Simulation summary

SiWO<sub>5</sub> [No. 6] | PET-OMat-S (machine-learned potential) | conventional cell volume 99.07 Å³ | number of atoms in the cell 7
PtCu [No. 38] | MACE-MPA-0 (machine-learned potential) | cell volume V 58.73 Å³ | number of formula units Z 2
In<sub>3</sub>AlSbAs<sub>3</sub> [No. 25] | HSE12+SOC | unit-cell volume 226.8 Å³ | number of formula units Z 1
Pb<sub>3</sub>S<sub>2</sub>Te [No. 164] | PET-OMAD-S (machine-learned potential) | cell volume V 168.8 Å³ | number of atoms in the cell 6